Calculated properties

C1b AuMnSb | DFT-r2SCAN (remark: metallic, and in good metals electrons carry most of the heat) | bulk/shear modulus ratio 3.84 | compressional wave velocity 3.54 km/s | transverse sound velocity 1.55 km/s | average acoustic velocity 1.76 km/s | θ_Debye 187 K | amorphous limit of the lattice thermal conductivity 0.47 W m⁻¹ K⁻¹
NdTe3 (space group Cmcm, no. 63) | r2SCAN+rVV10 (remark: metallic, and in good metals electrons carry most of the heat) | bulk/shear modulus ratio 1.81 | compressional wave velocity 3.33 km/s | transverse sound velocity 1.88 km/s | average acoustic velocity 2.09 km/s | θ_Debye 198 K | amorphous limit of the lattice thermal conductivity 0.40 W m⁻¹ K⁻¹
La3B2N3 (space group P2/m, no. 10) | DFT-r2SCAN (remark: metallic, and in good metals electrons carry most of the heat) | bulk/shear modulus ratio 1.60 | compressional wave velocity 5.65 km/s | transverse sound velocity 3.30 km/s | average acoustic velocity 3.66 km/s | θ_Debye 434 K | amorphous limit of the lattice thermal conductivity 1.1 W m⁻¹ K⁻¹
YTi4Co5 (space group P4/mmm) | DFT-r2SCAN (remark: metallic, and in good metals electrons carry most of the heat) | bulk/shear modulus ratio 1.80 | compressional wave velocity 6.02 km/s | transverse sound velocity 3.40 km/s | average acoustic velocity 3.78 km/s | θ_Debye 463 K | amorphous limit of the lattice thermal conductivity 1.2 W m⁻¹ K⁻¹